Mn2AsO6 (P42/mnm) by r2SCAN+U => reflection dip wavelength λ_dip 600 nm, R at the reflectance dip 14 %
Zn8Sc3 (Immm) by r²SCAN => reflection dip wavelength λ_dip 500 nm, R at the reflectance dip 44 %
Al2Ag3Y (Cmmm) by r²SCAN => reflection dip wavelength λ_dip 560 nm, R at the reflectance dip 43 %
AlRuSc4 (C2/c) by r²SCAN => reflection dip wavelength λ_dip 460 nm, R at the reflectance dip 43 %
PdRh2RuLa6 (R3) by r²SCAN => reflection dip wavelength λ_dip 470 nm, R at the reflectance dip 49 %
LaSbSe (Imm2) by r2SCAN+rVV10 => reflection dip wavelength λ_dip 470 nm, R at the reflectance dip 27 %
Sn2Ni3Zr2 (R3m) by r²SCAN => reflection dip wavelength λ_dip 440 nm, R at the reflectance dip 44 %
Al4Au3MgLa2 (P-4m2) by r²SCAN => reflection dip wavelength λ_dip 620 nm, R at the reflectance dip 48 %
CuZnS2 (R3m) by r²SCAN => reflection dip wavelength λ_dip 540 nm, R at the reflectance dip 3 %
Ga4PtRh (P4/mmm) by r²SCAN => reflection dip wavelength λ_dip 430 nm, R at the reflectance dip 39 %
GaRh2BaP (I4mm) by r²SCAN => reflection dip wavelength λ_dip 440 nm, R at the reflectance dip 40 %
PtPdTi2 (Cmmm) by r²SCAN => reflection dip wavelength λ_dip 400 nm, R at the reflectance dip 45 %
Ti4ScS8 (R-3m) by r²SCAN => reflection dip wavelength λ_dip 440 nm, R at the reflectance dip 20 %
BiPd2Sc5 (I4/mcm) by r²SCAN => reflection dip wavelength λ_dip 510 nm, R at the reflectance dip 36 %
4H-BaCrO3 (P63/mmc) by r2SCAN+U => reflection dip wavelength λ_dip 700 nm, R at the reflectance dip 10 %
BaZnBiF (P4/nmm) by r2SCAN+rVV10 => reflection dip wavelength λ_dip 420 nm, R at the reflectance dip 41 %